Computed values

the hafnium copper hydride Hf2CuH2 (I4/mmm, #139) was studied in SevenNet-0 (machine-learned potential) (remark: doubtful: it relaxed to a cell whose proportions differ from the given one's by over 8%), where its volume of the conventional unit cell (Z = 2) equals 121.1 Å³.